First-principles data

tin disulfide (space group R-3m, No. 166), Ga-on-Sn substitution (Ga_Sn), Wyckoff 6c, x = 0, y = 0, z = 0.44, in the chemical potential limit that most favors the defect by r2SCAN+rVV10 with HSE06 band edges → defect formation energy E^f for a mid-gap Fermi level 1.10 eV
cubic BaF2 (space group Fm-3m), Ba vacancy, in the growth that favours it most by r2SCAN with HSE06 band edges (remark: further charges may be stable) → defect formation energy E^f for a mid-gap Fermi level -1.08 eV